Computed values

CaMnF5 (space group C2/c)
functional: r2SCAN+U
net magnetic moment: 0.00 μB/formula unit

AlMnIr2 (space group P4/mmm)
functional: HSE06
remark: other calculations of this phase find no net moment
net magnetic moment: 4.49 μB/formula unit

BeAgCu3Y (space group R3m)
functional: r²SCAN
net magnetic moment: 0.00 μB/formula unit

UCsOSe2 (space group P21/m)
functional: r2SCAN+rVV10
net magnetic moment: 0.00 μB/formula unit